Calculated properties

We ran r2SCAN meta-GGA on Ca2AgZn4Si3 in P-4m2, #115 and found that its ΔE_hull is 38 meV per atom, its cohesive energy of the solid is 3.01 eV per atom, its DOS at the Fermi level is 0.23 per eV per atom, its γ_band is 5.4 mJ/(mol K²) and its mass per unit volume is 4.87 g/cm3. We ran r2SCAN meta-GGA on NiRh5Ga4 in P4/mmm, #123 and found that its ΔE_hull is 38 meV per atom, its cohesive energy of the solid is 4.91 eV per atom, its DOS at the Fermi level is 0.37 per eV per atom, its γ_band is 8.8 mJ/(mol K²) and its mass per unit volume is 10.63 g/cm3. When Fe2Sc3B2N3 in I4/mmm, #139 is calculated with r2SCAN meta-GGA, the ΔE_hull is 111 meV per atom, the cohesive energy of the solid is 6.13 eV per atom, the DOS at the Fermi level is 0.25 per eV per atom, the γ_band is 5.8 mJ/(mol K²) and the mass per unit volume is 4.95 g/cm3. When Ba6BiTe2At3 in C2/m, #12 is calculated with r²SCAN+rVV10, the ΔE_hull is 0.0 meV per atom, the DOS at the Fermi level is 0.43 per eV per atom, the γ_band is 12.1 mJ/(mol K²), the mass per unit volume is 5.92 g/cm3 and the formation energy per atom including spin-orbit coupling is -1.621 eV per atom. When CoRhTeO6 in P-31c is calculated with r²SCAN+U, the ΔE_hull is 64 meV per atom, the DOS at the Fermi level is 0.43 per eV per atom, the γ_band is 9.00 mJ/(mol K²), the mass per unit volume is 6.44 g/cm3 and the formation energy per atom including spin-orbit coupling is -1.120 eV per atom. When Ti6Mn5In in Immm is calculated with r2SCAN meta-GGA, the ΔE_hull is 51 meV per atom, the cohesive energy of the solid is 4.01 eV per atom, the DOS at the Fermi level is 0.94 per eV per atom, the γ_band is 26.5 mJ/(mol K²) and the mass per unit volume is 6.01 g/cm3. We ran r2SCAN meta-GGA on Ti4Rh5Ga in P4/mmm and found that its ΔE_hull is 73 meV per atom, its cohesive energy of the solid is 5.67 eV per atom, its DOS at the Fermi level is 0.98 per eV per atom, its γ_band is 23.1 mJ/(mol K²) and its mass per unit volume is 8.86 g/cm3. When V3Rh7 in C2/m, #12 is calculated with r2SCAN meta-GGA, the ΔE_hull is 24 meV per atom, the cohesive energy of the solid is 5.61 eV per atom, the DOS at the Fermi level is 0.74 per eV per atom, the γ_band is 17.5 mJ/(mol K²) and the mass per unit volume is 10.76 g/cm3. We ran r2SCAN meta-GGA on TiTa3C4 in Pm-3m, #221 and found that its ΔE_hull is 1 meV per atom, its cohesive energy of the solid is 8.19 eV per atom, its DOS at the Fermi level is 0.29 per eV per atom, its γ_band is 5.36 mJ/(mol K²), its mass per unit volume is 12.17 g/cm3 and its formation energy per atom including spin-orbit coupling is -0.806 eV per atom. When Sr3Ag4Al2 in C2/m, #12 is calculated with r2SCAN meta-GGA, the ΔE_hull is 36 meV per atom, the cohesive energy of the solid is 2.93 eV per atom, the DOS at the Fermi level is 0.54 per eV per atom, the γ_band is 11.52 mJ/(mol K²) and the mass per unit volume is 5.30 g/cm3. When Y8Si3Te3S in R-3m is calculated with r²SCAN+rVV10, the ΔE_hull is 86 meV per atom, the cohesive energy of the solid is 5.30 eV per atom, the DOS at the Fermi level is 0.38 per eV per atom, the γ_band is 13.3 mJ/(mol K²), the mass per unit volume is 4.85 g/cm3 and the formation energy per atom including spin-orbit coupling is -1.314 eV per atom. We ran r2SCAN meta-GGA on Tm2Au in Pnma (remark: 4f levels left out) and found that its ΔE_hull is 0.0 meV per atom, its DOS at the Fermi level is 0.71 per eV per atom, its γ_band is 5.04 mJ/(mol K²), its mass per unit volume is 11.98 g/cm3 and its formation energy per atom including spin-orbit coupling is -0.775 eV per atom.